Simulation summary

1. wurtzite gallium(III) nitride, indium–magnesium defect pair (In_{Ga}–Mg_{Ga}): HSE (remark: a level of In_Ga–Mg_Ga(0) may be missing) (0/-1) thermodynamic transition level above the valence band edge 0.12 eV, (0/-1) thermodynamic transition level below the conduction band edge 3.08 eV
2. AuAsSe (Pca21): r2SCAN+rVV10 conduction-band mass along the layers 0.30 m0, density of states effective mass for electrons 0.64 m0, N_c at 300 K 1.3e+19 per cm³, energy of the next conduction band above the lowest one 0.23 eV, hole eff. mass 0.48 m0, in-plane hole effective mass m*_h,∥ 0.61 m0
3. orthorhombic perovskite CaVO3: HSE near-Fermi-level density of states (DOS, window half-width ≈ 0.4 eV) 0.288 states/eV per atom
4. Ra2PbTeO6 (Fm-3m, cubic): PET-MAD-S 1.6 (machine-learned potential) bulk modulus B_0 107 GPa
5. Si2BP (I-42d, tetragonal): the RPA on formation and cohesion (on r2SCAN's orbitals) E_coh (RPA) 4.68 eV per atom, ΔE_f^RPA -0.22 eV per atom
6. KLiAgF6 (P-31c): r²SCAN formation energy per atom -1.97 eV per atom
7. platinum(II) sulfate (Cc, monoclinic): r2SCAN+SOC energy separation of the spin-split valence bands 34 meV, valence-band linear Rashba/Dresselhaus spin-splitting coefficient 0.21 eV Å, energy separation of the spin-split conduction bands 1 meV
8. glassy aluminum silicon zirconium oxide (Si/(Al+Si+Zr) = 0.14, Zr/(Al+Si+Zr) = 0.06): r2SCAN+rVV10 (remark: a learned potential made the glass) minimum thermal conductivity at 300 K (Cahill-Pohl model) 1.4 W m⁻¹ K⁻¹, κ_min (Cahill-Pohl, high-T limit) 1.8 W m⁻¹ K⁻¹, compressional wave velocity 7.67 km s⁻¹, transverse speed of sound 4.12 km s⁻¹